First-principles data

formula	space group	case	theory	remark	result	measured
SnMgTeO6	P-31c, #163	-	r2SCAN	-	electron density-of-states effective mass 0.34 m0; electron effective density of states (Nc) at 300 K 5.1e+18 per cm³; gap to the next-higher conduction band 1.40 eV; hole effective mass mh* 5.1 m0; hole DOS effective mass 12 m0; NV (300 K) 1.1e+21 per cm³	-
ScNbS4	C2/m	-	r2SCAN + SOC	The undoped crystal's own electrons and holes change the coefficient by 10 μV/K or more up to 10²⁰ per cm³ at 300 K, up to 10²⁰ at 600 K and up to 10²⁰ at 900 K, and the second set's often at heavier doping and lower temperature too. Those values, of which some even have their sign reversed, hang on the gap, and on giving electrons and holes the same relaxation time. r2SCAN usually makes a gap too narrow. HSE06 gives these bands a gap of 0.32 eV	undoped electrical conductivity over relaxation time along the best-conducting direction at 300 K 3.9 ×10¹⁸ per Ω m s; undoped electrical conductivity over relaxation time along the best-conducting direction at 600 K 12 ×10¹⁸ per Ω m s; undoped electrical conductivity over relaxation time along the best-conducting direction at 900 K 24 ×10¹⁸ per Ω m s; undoped electrical conductivity over relaxation time along the second principal axis at 300 K 2.7 ×10¹⁸ per Ω m s; undoped electrical conductivity over relaxation time along the second principal axis at 600 K 7.3 ×10¹⁸ per Ω m s; undoped electrical conductivity over relaxation time along the second principal axis at 900 K 12 ×10¹⁸ per Ω m s	-
PdNa2Se2	Cmc2_1, #36	-	r2SCAN + SOC	The undoped crystal's own electrons and holes change the coefficient by 10 μV/K or more up to 10¹⁹ per cm³ at 900 K, and the second set's often at heavier doping and lower temperature too. Those values, of which some even have their sign reversed, hang on the gap, and on giving electrons and holes the same relaxation time. r2SCAN usually makes a gap too narrow. HSE06 gives these bands a gap of 1.54 eV	intrinsic S at 600 K -447 μV K⁻¹; intrinsic S at 900 K -334 μV K⁻¹	-
SnTlAsF6	P3, #143	-	r2SCAN+rVV10	-	calculated direct gap Eg^dir 3.60 eV; calculated band-gap energy (incl. SOC) 3.29 eV	-
(110) VZrO4 surface	C2/m, #12	O-terminated, with O and V beneath, from the bulk band edges	HSE06	-	valence band maximum below the vacuum level 6.83 eV	-
Sr19Ba	P4/mmm, #123	-	r2SCAN	-	average net Bader charge per Ba atom 0.47 e; average net Bader charge per Sr atom -0.02 e	-
P2/c YTaO4(001) on I4/mmm Ba2ZrO4(110)	-	-	r2SCAN+rVV10	-	work of separation (WoS) 1.56 J m⁻²; shortest nearest-neighbor distance across the interface 2.07 angstrom; dipole-induced potential shift at the interface 1.65 eV	-
Co21Ge2B6	Fm-3m	-	r2SCAN	-	maximum on-site magnetic moment 2.09 Bohr magnetons; saturation magnetization 1.03 T; spin polarization ratio at the Fermi energy (absolute value) 48 %; min(E_non-FM) − EFM 26 meV per magnetic atom	saturation moment per atom 0.406 μB (Cr23C6 type)